Simulation summary

monoclinic C2H6S2 (P21/c, No. 14) / r2SCAN+rVV10 / energy above the convex hull: 49 meV atom⁻¹ / cohesive energy of the solid: 3.70 eV/atom / density ρ: 1.41 g/cm3
trigonal Ba3CaN6Re2 (P-3m1, No. 164) / r2SCAN meta-GGA / energy above the convex hull: 0.0 meV atom⁻¹ / cohesive energy of the solid: 5.32 eV/atom / density ρ: 6.08 g/cm3 / heat of formation with spin-orbit effects included: -0.973 eV/atom
monoclinic BiCdRbSe3 (P21/m, No. 11) / r2SCAN+rVV10 / energy above the convex hull: 21 meV atom⁻¹ / cohesive energy of the solid: 2.97 eV/atom / density ρ: 5.57 g/cm3 / heat of formation with spin-orbit effects included: -0.784 eV/atom
FeIn2S4 (I-42m) / r2SCAN+rVV10 / energy above the convex hull: 36 meV atom⁻¹ / cohesive energy of the solid: 3.89 eV/atom / density ρ: 4.08 g/cm3 [experimental value: FeIn2S4 (indite, Fd-3m): density = 4.59 g/cm³ (given as specific gravity)]